## CrNbO4 (space group I41md)
DFT-r2SCAN results
unit cell volume: 260.6 Å³
number of formula units Z: 4

## Na1 Rh1 S2 (space group P-3m1)
PET-OMat-S (machine-learned potential) results
volume of the unit cell: 72.81 Å³
number of atoms in the cell: 4

## Mo1 S8 Sn3 (space group R-3m)
DFT-PBE results
volume of the conventional unit cell (hexagonal axes): 865.8 Å³
number of formula units Z: 3

## B2 Mo1 O6 (space group Cm)
r²SCAN+rVV10 results
volume of the unit cell: 221.9 Å³
number of formula units Z: 2